Calculated properties

Ca2RuCuO6 [R3]
functional: PBEsol+DMFT
Sommerfeld parameter γ: 54.63 mJ/(mol K²)

SrTiAsO [P63mc]
functional: DFT-r2SCAN
convex hull distance ΔE_hull: 110 meV per atom
cohesive energy Ec: 5.10 eV atom⁻¹
density of states at the Fermi level: 0.19 per eV per atom
Sommerfeld parameter γ from the bare DOS at EF: 1.84 mJ/(mol K²)
crystal density: 4.37 g/cm³

K2TlCu3F12 [C2/m]
functional: DFT-r2SCAN
convex hull distance ΔE_hull: 29 meV per atom
cohesive energy Ec: 3.59 eV atom⁻¹
density of states at the Fermi level: 0.07 per eV per atom
Sommerfeld parameter γ from the bare DOS at EF: 2.9 mJ/(mol K²)
crystal density: 4.38 g/cm³
formation energy E_f calculated with spin–orbit coupling (SOC): -2.136 eV atom⁻¹

CaAlAsO [P63mc]
functional: DFT-r2SCAN
heat capacity at constant volume (50 K): 15.6 J/(mol K)
heat capacity at constant volume (100 K): 42.4 J/(mol K)
heat capacity at constant volume (200 K): 72.0 J/(mol K)
heat capacity at constant volume (298 K): 84.4 J/(mol K)
heat capacity at constant volume (600 K): 95.2 J/(mol K)
heat capacity at constant volume (1000 K): 98.0 J/(mol K)

Yb5Pd2 [C2/c]
functional: DFT-r2SCAN
convex hull distance ΔE_hull: 0.0 meV per atom
cohesive energy Ec: 3.20 eV atom⁻¹
density of states at the Fermi level: 0.84 per eV per atom
Sommerfeld parameter γ from the bare DOS at EF: 13.86 mJ/(mol K²)
crystal density: 9.37 g/cm³
formation energy E_f calculated with spin–orbit coupling (SOC): -0.594 eV atom⁻¹

MoPt2 [Immm]
functional: PBEsol+DMFT
Sommerfeld parameter γ: 4.713 mJ/(mol K²)

intermetallic Mn3CoIr12 [P4/mmm]
functional: DFT-r2SCAN
convex hull distance ΔE_hull: 30 meV per atom
cohesive energy Ec: 6.41 eV atom⁻¹
density of states at the Fermi level: 0.87 per eV per atom
Sommerfeld parameter γ from the bare DOS at EF: 33.0 mJ/(mol K²)
crystal density: 18.99 g/cm³
formation energy E_f calculated with spin–orbit coupling (SOC): -0.175 eV atom⁻¹

intermetallic RhNiCuZn [F-43m]
functional: PBEsol+DMFT
Sommerfeld parameter γ: 17.764 mJ/(mol K²)